When the titanium vanadium carbide Ti5VC3 (space group Cmmm) is calculated with r2SCAN meta-GGA, the formation energy relative to the convex hull is 58 meV per atom, the energy of cohesion is 6.36 eV atom⁻¹, the density of states at the Fermi level is 0.56 per eV per atom, the γ_band is 11.97 mJ/(mol K²) and the mass per unit volume is 4.72 g/cm3. When Cr2P4O13 (space group P21/c) is calculated with r2SCAN+U, the constant-volume heat capacity at 50 K is 30 J/(mol K), the constant-volume heat capacity at 100 K is 99 J/(mol K), the constant-volume heat capacity at 200 K is 217 J/(mol K), the constant-volume heat capacity at 298 K is 291 J/(mol K), the constant-volume heat capacity at 600 K is 399 J/(mol K) and the constant-volume heat capacity at 1000 K is 443 J/(mol K). When Ge29Si24Sb16Te31 glass (at.%) is calculated with r2SCAN+rVV10 (remark: a learned potential made the glass), the phonon entropy at 300 K is 4.65 k_B per atom and the ZPE is 30.8 meV per atom. When the Sc-Fe-Pt compound Sc6Fe2Pt (space group Immm) is calculated with r2SCAN meta-GGA, the formation energy relative to the convex hull is 86 meV per atom, the energy of cohesion is 4.67 eV atom⁻¹, the density of states at the Fermi level is 0.93 per eV per atom, the γ_band is 19.71 mJ/(mol K²), the mass per unit volume is 5.46 g/cm3 and the formation energy per atom including spin-orbit coupling is -0.317 eV atom⁻¹. When BaCa5Si2O2 (space group Imm2) is calculated with DFT (PBEsol), the mean linear expansion coefficient α at 300 K is 13.45 ×10⁻⁶ K⁻¹, the thermodynamic Grüneisen parameter γ_th at 300 K is 1.347, the C_P(T = 300 K) is 232.7 J/(mol K) and the entropy at 298.15 K is 308.2 J/(mol K). When the barium nickel bismuth oxide Ba4NiBiO8 (space group Cmmm) (+4.5% uniaxial deformation along [001]) is calculated with PBEsol+DMFT, the γ_el is 17.37 mJ/(mol K²). When the Co-Ag-Ni-Cu compound CoAg2Ni6Cu6 (space group Fmm2) is calculated with PBEsol+DMFT, the γ_el is 132.69 mJ/(mol K²). When the (110) surface of Sc4TiIr5 (space group P4/mmm) (4.4 Å film) is calculated with PBEsol+DMFT, the γ_el is 12.50 mJ/(mol K²).